Simulation summary

formula & symmetry & theory & result \\
\hline
Mn$_{2}$O$_{6}$Zr & Pbcn, No. 60 & r2SCAN & unit cell volume (36 atoms) 352.8 Å³; volume per atom 9.800 Å³ \\
CoFe$_{3}$In$_{3}$O$_{12}$Sn & R3, No. 146 & r2SCAN+U & unit-cell volume (hexagonal axes, Z = 3) 681.6 Å³ \\
Co$_{3}$Ni$_{5}$Ti & Imm2, No. 44 & PBEsol & volume of the unit cell 193.5 Å³; number of formula units Z 2; volume per atom 10.75 Å³ \\
FeW & Cmmm, No. 65 & PBEsol & volume of the unit cell 53.65 Å³; number of formula units Z 2 \\
ordered ThGe$_{0.5}$Si$_{0.5}$ & Cm, No. 8 & r2SCAN & conventional cell volume (8 atoms) 202.4 Å³ \\
ordered Cd$_{0.5}$Hg$_{0.5}$Se$_{0.5}$Te$_{0.5}$ & P3m1, No. 156 & MACE-MPA-0 (machine-learned potential) & volume of the unit cell (8 atoms) 270.2 Å³; volume per atom 33.77 Å³ \\
BiO$_{6}$Rb$_{2}$Ta & Fm$\bar{3}$m, No. 225 & r2SCANh & unit cell volume (Z = 4) 551.2 Å³ \\
γ′-Co$_{3}$Ta & - & optB86b-vdW & volume of the conventional unit cell (4 atoms) 46.99 Å³; volume per atom 11.75 Å³ \\
cristobalite-type BO$_{4}$P & I$\bar{4}$, No. 82 & r2SCAN & cell volume 126.3 Å³; number of formula units Z 2 \\
chalcopyrite CuS$_{2}$Tl & - & PBEsol & conventional cell volume 348.4 Å³; number of atoms in the cell 16 \\
Al$_{3}$Cu & P4/mmm, No. 123 & PBE & unit cell volume (4 atoms) 60.31 Å³ \\
B19 Mg$_{0.5}$Cd$_{0.5}$ & - & PBEsol & volume of the unit cell 81.85 Å³; number of atoms in the cell 4 \\
O$_{4}$PV & I4$_{1}$/amd, No. 141 & LDA & volume of the unit cell 225.0 Å³; number of formula units Z 4 \\
CdS & R3m & HSE06+D3 & unit-cell volume (hexagonal axes, 36 atoms) 859.0 Å³; volume per atom 23.86 Å³ \\
CdSe$_{3}$TeZn$_{3}$ & P3m1, No. 156 & PET-OMat-S (machine-learned potential) & conventional cell volume 212.4 Å³; number of formula units Z 1 \\
Sc2CH2 & P-3m1 & r2SCAN & unit-cell volume (5 atoms) 53.85 Å³ \\
NiSiV & P6$_{3}$/mmc, No. 194 & LDA & unit-cell volume (6 atoms) 68.50 Å³ \\
Ag$_{2}$Ba$_{2}$S$_{5}$U & C2/m, No. 12 & r2SCAN+rVV10 & unit cell volume (Z = 2) 502.8 Å³; volume per atom 25.14 Å³ \\
Ba4Sn2Bi5 & P2/m & PET-OMat-S (machine-learned potential) & unit-cell volume 429.6 Å³; number of formula units Z 1 \\
GeTe$_{3}$Y & R$\bar{3}$, No. 148 & r2SCAN & conventional cell volume (hexagonal axes) 1059 Å³; number of atoms in the cell 30 \\
AuGd$_{2}$ & Pnma, No. 62 & r2SCAN & cell volume (Z = 4) 326.0 Å³ \\
layered CrLiO$_{2}$ & R$\bar{3}$m, No. 166 & HSE06 & volume of the conventional unit cell (hexagonal axes) 104.2 Å³; number of formula units Z 3; volume per atom 8.680 Å³ \\
Cu2Pd3Se4 & P21/c & r2SCAN+rVV10 & unit-cell volume 311.9 Å³; number of atoms in the cell 18 \\
ordered HgS$_{0.25}$Se$_{0.5}$Te$_{0.25}$ & P3m1, No. 156 & Stillinger-Weber (force field) & unit cell volume 228.7 Å³; number of atoms in the cell 8 \\